DFT results

## NdOsO4 in Pna21
DFT-r2SCAN results
remark: 4f levels left out
energy above the convex hull: 0.0 meV atom⁻¹
D_calc: 8.54 g/cm³
net moment of the non-4f electrons: 0.00 μB per formula unit
ΔH_f (incl. SOC): -2.255 eV atom⁻¹

## Hf2AgZn2 in P4/mbm
DFT-r2SCAN results
a: 6.702 Å
length of lattice vector c: 3.952 Å
D_calc: 11.15 g/cm³
average nearest-neighbour interatomic distance: 2.614 Å
min. internuclear distance: 2.479 Å

## Ti5B2Bi in I4/mcm
DFT-r2SCAN results
bare plasma frequency ω_pl: 2.22 eV
root mean square (RMS) electron velocity on the Fermi surface: 1.80 ×10⁵ m/s
product of resistivity and mean free path: 20.9 ×10⁻¹⁶ Ω m²
lowest Drude plasma frequency: 2.02 eV
maximum plasma frequency: 2.32 eV
resistivity–mean free path product along the best axis: 19.7 ×10⁻¹⁶ Ω m²

## Zr4Te3Se in I4mm
SOGGA11 results
remark: doubtful: it relaxed to a cell whose proportions differ from the given one's by over 8%
enthalpy of formation: -1.17 eV atom⁻¹